Calculated properties

interface of Si0.03125Ge0.96875 with Si, pseudomorphic on Ge(001) by HSE06 + spin-orbit coupling => conduction band step from Si0.03125Ge0.96875 to Si -0.767 eV, valence band step from Si to Si0.03125Ge0.96875 0.503 eV, calculated E_g(Si0.03125Ge0.96875) 0.733 eV, calculated E_g(Si) 0.469 eV
interface of In0.875Al0.125As0.9375P0.0625 with ZnS0.0625Se0.4375Te0.5, pseudomorphic on InP(110) by HSE06 + spin-orbit coupling (remark: this method failed a lab check: barrier for electrons) => conduction band step from In0.875Al0.125As0.9375P0.0625 to ZnS0.0625Se0.4375Te0.5 0.740 eV
GaAs0.25Sb0.75/GaAs0.5Sb0.5 on InP(001) by HSE06 + spin-orbit coupling => conduction band step from GaAs0.25Sb0.75 to GaAs0.5Sb0.5 -0.139 eV, valence band step from GaAs0.5Sb0.5 to GaAs0.25Sb0.75 0.246 eV, calculated E_g(GaAs0.25Sb0.75) 0.634 eV, calculated E_g(GaAs0.5Sb0.5) 0.741 eV
Si/Si0.875Ge0.125 on Si0.5Ge0.5(001) by HSE06 + spin-orbit coupling => conduction band step from Si to Si0.875Ge0.125 0.099 eV, valence band step from Si0.875Ge0.125 to Si -0.059 eV, calculated E_g(Si) 0.793 eV, calculated E_g(Si0.875Ge0.125) 0.833 eV